hexagonal Ba4OI6 (space group P6_3mc) by r2SCAN+rVV10 -> bulk modulus 26 GPa
orthorhombic Ca2SnS4 (space group Pbam), recoil-free γ-ray resonance absorption by tin-119 by r2SCAN -> isomer shift against CaSnO3 or SnO2 (Sn) 1.15 mm/s, quadrupole splitting (Sn) 0.98 mm/s, field gradient Vzz (Sn) -11.7 ×10²¹ V/m², field gradient's asymmetry (Sn) 0.26
monoclinic La2Mn3Sb3O14 (space group C2/m) by r2SCAN+U -> net magnetic moment 0.18 μB per atom
tetragonal FeGa2Se4 (space group P-42m) by r2SCAN and PBEsol+U -> static dielectric constant 10.7
(0 1 0) monoclinic Sr2ScBiO6 surface (space group P2_1/c), 5.8-Å-thick slab by r2SCAN+D3(BJ)-ATM -> calculated smallest direct gap 1.895 eV
trigonal ScGe2InTe5 (space group P3m1) by MS2 (remark: doubtful: the gap is so narrow that the bands may be crossed or inverted) -> calculated band gap 0.11 eV
In2AlGaN3Sb (space group Cm) by PBEsol -> lowest optical phonon at the zone centre (negative if imaginary) 58.10 cm⁻¹
hexagonal Nd5Co21B4 (space group P6/mmm) by r2SCAN -> interband ε2 (0.5 eV) 92, interband ε2 (0.75 eV) 64, interband ε2 (1 eV) 48, interband ε2 (1.25 eV) 37, interband ε2 (1.5 eV) 30, interband ε2 (2 eV) 23
PbO2 (space group C2/m), holes by r2SCAN + spin-orbit coupling (remark: The undoped crystal's own electrons and holes change the coefficient by 10 μV/K or more up to 10¹⁹ per cm³ at 300 K, up to 10²⁰ at 600 K and up to 10²¹ at 900 K, and the second set's often at heavier doping and lower temperature too. Those values, of which some even have their sign reversed, hang on the gap, and on giving electrons and holes the same relaxation time. r2SCAN usually makes a gap too narrow. HSE06 gives these bands a gap of 0.77 eV) -> highest power factor over relaxation time (300 K) 18 ×10¹⁰ W/(m K² s), highest power factor over relaxation time (600 K) 28 ×10¹⁰ W/(m K² s), highest power factor over relaxation time (900 K) 21 ×10¹⁰ W/(m K² s)
C4H4B2N20 (space group P-1) by r2SCAN+rVV10 -> hole mass (at 10° from [11−1]) 11 m_e, hole mass (at 8° from [101]) 24 m_e, hole mass (at 20° from [1−10]) 49 m_e
LaPdZnAl2 (space group Imm2) by r2SCAN -> mean Bader basin volume (La) 22.8 Å³, mean Bader basin volume (Pd) 28.0 Å³, mean Bader basin volume (Zn) 18.5 Å³, mean Bader basin volume (Al) 15.9 Å³
Rb3YNb2O8 (space group P-3m1) by r2SCAN shifted to the HSE06 gap -> onset of direct absorption at 1 per μm 6.04 eV, calculated onset above band gap 0.10 eV, onset of direct absorption at 10 per μm 6.47 eV, direct absorption at 589 nm 0.00 per μm, efficiency of an ideal solar cell 0.5 μm thick by direct absorption 0.0 %